Simulation summary

crystal & space group & system & method & remark & result & observed \\
\hline
Ba2GeO4 & I4/mmm & on the lattice of Ba2SnO4 & r²SCAN & - & lowest optical-branch frequency at the BZ center (negative for an imaginary mode) -215.7 cm⁻¹; one-third of the trace of the high-frequency dielectric tensor 4.095; long-wavelength refractive index n$_∞$ averaged over polarisation directions 2.024; linear birefringence (e-ray index minus o-ray index) -0.082 & unstrained Ba2GeO4 (orthorhombic, Pnma): refractive index 1.87 (at 589 nm, greatest principal value) \\
Bi12 O20 Ru1 & #197 & - & r²SCAN & - & nearest-neighbour bond length d(Ru–O) 1.88 Å; nearest-neighbour bond length d(Bi–O) 2.08 Å & - \\
film of Ag$_2$BaGeS$_4$ (100) on CuInSe$_2$ (101) & - & - & r²SCAN+rVV10 & - & W$_{sep}$ 0.473 J m⁻²; d$_{min}$ (film–substrate) 2.24 Å; dipole-induced potential shift at the interface -0.0797 eV & - \\
As2 O11 Te3(010) surface & #2 & outermost layer O, subsurface Te, a half-occupied layer of O and As & r²SCAN+rVV10 & - & surface formation energy 0.54 J m⁻² & - \\
Cu1 S2 Sc1 & #62 & - & r²SCAN & - & vibrational Helmholtz energy A$_{vib}$ at 50 K 38 meV per atom; vibrational Helmholtz energy A$_{vib}$ at 100 K 35 meV per atom; vibrational Helmholtz energy A$_{vib}$ at 200 K 19 meV per atom; vibrational Helmholtz energy A$_{vib}$ at 298 K -7 meV per atom; vibrational Helmholtz energy A$_{vib}$ at 600 K -128 meV per atom; vibrational Helmholtz energy A$_{vib}$ at 1000 K -348 meV per atom & - \\
A15 V$_3$Co & - & Co-site Li, 1 in every 8 substituted & r²SCAN & - & mean density of states in a window of roughly ±0.4 eV centred on E$_F$ 0.983 states/eV per atom & - \\
Ag1 Au2 In2 Pd1 & #160 & - & PET-OMat-S (machine-learned potential) & without LO-TO splitting & highest phonon wavenumber at q = 0 (without LO–TO splitting) 145 cm⁻¹ & - \\
Bi1 C1 Y3 & #65 & - & r²SCAN & - & interband ε$_2$ at 3 eV 12; interband ε$_2$ at 5 eV 7.8 & - \\
Cd1 F6 Tl1 & #2 & - & rVV10 & doubtful: it relaxed to a cell whose proportions differ from the given one's by over 8% & lowest optical-branch frequency at the BZ center (negative for an imaginary mode) 84.74 cm⁻¹ & - \\
Y$_2$In/GaN (000$\bar{1}$) interface & - & - & r²SCAN & - & interfacial energy σ -0.46 J m⁻² & - \\
4H-SiC with an amorphous ZrO$_{1.71}$N$_{0.19}$ overlayer & - & - & r²SCAN with hybrid band edges & a learned potential made the glass & VBO (barrier for holes) 1.586 eV & - \\
Cd5 Mg2 Se7 & #160 & - & HSE & doubtful: it includes the strain energy of another functional's geometry & enthalpy of formation -0.94 eV/atom & - \\
H1 O1 Pu1 & #129 & - & r²SCAN & - & absolute value of the spin moment μ$_S$ at the Pu site (SOC included) 4.09 μB & - \\
O8 Pt3 Zn1 & #166 & - & r²SCAN+rVV10 & - & N(E$_F$) 0.26 per eV per atom & - \\
C1 Sn1 Ti2 Zr1 & #123 & - & r²SCAN & - & real part of the dielectric function at 633 nm 9.2; imaginary part of the dielectric constant at a wavelength of 633 nm 18 & - \\
C3H14N2O11S2U & P2/c & - & r²SCAN & - & r2SCAN-calculated gap in the absence of spin-orbit effects 2.61 eV & - \\